Ba₂Zn₂P₃ [C2/m] / r²SCAN+rVV10 / conduction-band effective mass along b 0.22 mₑ / electron effective mass me* at 19° from c 1.1 mₑ / conduction-band effective mass 19° off the bc-plane normal 1.3 mₑ
GdMn3V4O12 [R-3] / r²SCAN+U / mean Gd spin magnetic moment including the spin polarization it induces 7 μB / mean Mn spin magnetic moment including the spin polarization it induces 4 μB
F-43m ZnS(110) on P-43m Cu3TaS4(110) / r²SCAN+rVV10 with HSE06 band edges / ΔEv (film relative to the substrate) -0.873 eV / ΔEc (film relative to the substrate) -0.316 eV
TiC on an InP(001) substrate / r²SCAN with HSE06 band edges (remark: this method failed a lab check: a barrier's change between two contacts on one III–V crystal; this method failed a lab check: a barrier's change between two nitrides or other such compounds on Si or Ge) / electron barrier height 0.13 eV / hole barrier height 1.20 eV
Ba₂NiF₆ [P-3m1] / HSE06 / magnetic moment per atom 0.2 μ_B/atom
Pt₂In [Fm-3m], at 15 gigapascals / rVV10 (remark: doubtful: it includes the strain energy of another functional's geometry) / enthalpy relative to the P63/mmc phase 418.1 meV/atom
SrY2S4 [Cmcm], Li on Sr's site / r²SCAN+rVV10 with HSE06 band edges / trap level Et − Ev (-1/+1) 0.82 eV / trap depth Ec − Et (-1/+1) 1.42 eV
Hf₃VMn₈ [P3m1] / r2SCAN / DOS at EF 0.47 per eV per atom
CuMg(SO4)2 [P21/c] / r²SCAN+U / density 3.36 g/cm³ / E_hull (compound itself excluded from the hull) -11 meV/atom
P6₃mc BeO(10-10) on top of P-3m1 Rb₂PtC₂(11-20), coincidence cell 2 / r²SCAN+rVV10 / work of separation 0.573 J/m2 / shortest nearest-neighbor distance across the interface 2.53 Å / interface dipole Δ 1.15 eV
beta-lithium metatitanate [C2/c] / r²SCAN shifted to the HSE06 gap / threshold energy for direct absorption of 1 per micrometer 5.09 eV / calculated absorption edge offset above Eg 0.33 eV / threshold energy for direct absorption of 10 per micrometer 5.20 eV / coefficient of direct absorption for 589 nm light 0.00 per μm / ideal solar cell efficiency η (thickness L = 0.5 μm, direct absorption) 0.0 %
C13H12ClN3O3 [Cc] / r²SCAN+rVV10 / formation energy from the elements -0.2 eV atom⁻¹
Ti₃Ta₂Ge₃ [P6₃/mcm] / r2SCAN / reflectivity (450 nm) 45 % / reflectivity (550 nm) 51 % / reflectivity (633 nm) 54 % / reflectivity (650 nm) 55 %
chalcopyrite lithium aluminum ditelluride, antisite Te on the Al sublattice (Te_Al), at the allowed chemical potentials that minimize its formation energy / r²SCAN+rVV10 with HSE06 band edges / defect formation energy E^f for a mid-gap Fermi level 1.58 eV
NbPd₁₄Ag [P4/mmm] / r2SCAN / formation energy from the elements -0.2 eV atom⁻¹
RbTiSe3 [P-1] / r²SCAN+rVV10 / me* 1.60 mₑ